Computed values

r²SCAN+U predicts that SrNiC2O6 (No. 148) has a magnetic moment of 0.00 μB/formula unit. vdW-DF-cx gives CaSnS2 (I41/amd) a net magnetic moment per formula unit of 0.00 μB. r²SCAN+rVV10 predicts that Li2Cd2AsI3 (P-4m2) has a net moment of 0.00 μB/formula unit. r²SCAN predicts that YMn2AsN (Cmcm) has a magnetic moment of 0.00 μB/formula unit. HISS gives Pt2TiMg (No. 123) (remark: other calculations of this phase find no net moment) a net moment of 0.96 μB/formula unit. r²SCAN+SOC gives Gd3O (No. 182) (remark: another spin order may be lower) a magnetic moment of 23.85 μB/formula unit. r²SCAN predicts that Ga2MgGeO6 (No. 14) has a total magnetic moment per formula unit of 0.00 μB. r²SCAN+D4 gives MoSCl3 (No. 15) a magnetic moment per formula unit of 0.00 μB. r²SCAN+U+rVV10 predicts that Sn2MnPbCl8 (No. 2) has a net moment of 0.00 μB per formula unit. GGA-PBEsol gives In3Co2 (No. 164) (remark: another spin order may be lower) a magnetic moment per formula unit of 0.72 μB. r²SCAN gives Ga2CuTi3 (No. 123) a net magnetic moment of 0.00 μB/formula unit. r²SCAN+rVV10 predicts that Mn3MoNbP5 (No. 186) has a total magnetic moment per formula unit of 0.00 μB. r²SCAN gives ZnBeScAlO5 (Pbam) a net magnetic moment per formula unit of 0.00 μB. revPBE predicts that cubic double perovskite barium yttrium ruthenium oxide (remark: other calculations of this phase find no net moment) has a net moment of 3.0 μB/formula unit. r²SCAN predicts that Co3Mn (No. 225) has a net moment of 9.10 μB per formula unit. r²SCAN gives CoMn22B6 (No. 5) (remark: the magnetic order is undecided) a magnetic moment of 0.00 μB/formula unit.